DFT results

r²SCAN+SOC predicts that holes in RbVO2(SeO4)·3H2O [P21] (remark: The holes are so heavy that they may hop rather than move in bands, which the calculation assumes) has a Seebeck coefficient at 900 K (doping 1e+18 per cm³) of 820 μV/K, a Seebeck coefficient at 900 K (doping 1e+19 per cm³) of 622 μV/K, a Seebeck coefficient at 900 K (doping 1e+20 per cm³) of 423 μV/K and a Seebeck coefficient at 900 K (doping 1e+21 per cm³) of 224 μV/K. r²SCAN+rVV10 gives the (0 1 0) facet of AgCdInS3 [Cc, monoclinic] a surface ionization energy of 6.0 eV. r2SCAN gives Ca2PmTaO6 [Pc, monoclinic] a formation energy of -3.4 eV/atom. PET-OMat-S (machine-learned potential) predicts that Hf2Pd3Ag [P4mm, tetragonal] (-0.5% [001] uniaxial strain) (remark: without LO-TO splitting) has a highest zone-center phonon frequency of 180 cm-1.